Simulation summary

| Formula | Symmetry | Case | Theory | Remark | Result |
|---|---|---|---|---|---|
| MgYNi₂P₂ | P3̄m1 | - | hybrid DFT (HSE06) | - | mean density of states in a window of roughly ±0.2 eV centred on EF 0.232 states/eV per atom |
| Ni₃Zn₂Al | Cmmm | - | DFT (r2SCAN) | - | mean density of states in a window of roughly ±0.2 eV centred on EF 0.431 states/eV per atom |
| PdNiBi | P6̄2m | - | hybrid DFT (HSE06) | doubtful | mean density of states in a window of roughly ±0.2 eV centred on EF 0.294 states/eV per atom |
| TaNi₄Ga | C2/m | (100) surface, film thickness 6.4 Å | optB88-vdW | - | mean density of states in a window of roughly ±0.2 eV centred on EF 0.654 states/eV per atom |
| CaCo₂Ge₂ | I4/mmm | - | SOGGA | - | mean density of states in a window of roughly ±0.2 eV centred on EF 0.451 states/eV per atom |
| Nb2Ru | P4/mmm | - | AM05 | - | mean density of states in a window of roughly ±0.2 eV centred on EF 0.891 states/eV per atom |
| TiNi₂ | P6₃/mmc | (101̄0) surface, film thickness 12.2 Å | DFT-PBEsol | - | mean density of states in a window of roughly ±0.2 eV centred on EF 1.358 states/eV per atom |
| cadmium tin arsenide (CdSnAs₂) | Cm | lattice fixed to that of HgSnAs₂ | DFT-PBEsol | doubtful: it relaxed to a cell whose proportions differ from the given one's by over 8% | mean density of states in a window of roughly ±0.2 eV centred on EF 0.189 states/eV per atom; mean magnitude of the group velocity on the Fermi surface 3.746 10⁵ m/s |
| GeScGaTe₄ | - | two-dimensional crystal | DFT (r2SCAN) | - | mean density of states in a window of roughly ±0.2 eV centred on EF 0.373 states/eV per atom |
| YZr₂N₃ | I4/mmm | - | hybrid DFT (HSE06) | - | mean density of states in a window of roughly ±0.2 eV centred on EF 0.198 states/eV per atom |
| Ta2Mn3Al | Cmmm | +1.2% biaxial strain in the (001) plane | DFT-PBEsol | - | mean density of states in a window of roughly ±0.2 eV centred on EF 0.744 states/eV per atom; degree of spin polarisation around EF -74.49 %; largest on-site spin moment 0.818 μ_B; E(ε) − E(0) 4.774 meV atom⁻¹; direction-averaged in-plane stress σip (positive for tension) 4.802 GPa |
| CuIn | P6/mmm | - | SOGGA | - | mean density of states in a window of roughly ±0.2 eV centred on EF 0.330 states/eV per atom |